First-principles data

Task: estimate the r2SCAN result for Cu2Au3Zn2 in C2/m.
Answer: DOS at the Fermi level 0.28 per eV per atom